DFT results

SrIn2F6 (space group No. 15); DFT (r2SCAN) (remark: has imaginary modes; without LO-TO splitting); highest zone-center phonon frequency: 495 cm⁻¹
β-aluminum titanate, +2% uniaxial strain along [001]; DFT (r2SCAN) (remark: without LO-TO splitting); highest zone-center phonon frequency: 886 cm⁻¹
NaLiAgAs (space group No. 216); DFT (PBEsol) (remark: without LO-TO splitting); highest zone-center phonon frequency: 272 cm⁻¹
In4NPAs2 (space group No. 38); PET-MAD-S 1.6 (machine-learned potential) (remark: without LO-TO splitting); highest zone-center phonon frequency: 445 cm⁻¹
In3AlSb2As2 (space group P3m1); DFT (PBEsol) (remark: without LO-TO splitting); highest zone-center phonon frequency: 340 cm⁻¹
YTiPt4Al2 (space group No. 187); DFT (PBEsol) (remark: without LO-TO splitting); highest zone-center phonon frequency: 337 cm⁻¹
Mg3HfIr8 (space group No. 156); MACE-MPA-0 (machine-learned potential) (remark: without LO-TO splitting); highest zone-center phonon frequency: 242 cm⁻¹
CsPrZnTe3 (space group No. 63); r2SCAN+rVV10 (remark: without LO-TO splitting); highest zone-center phonon frequency: 184 cm⁻¹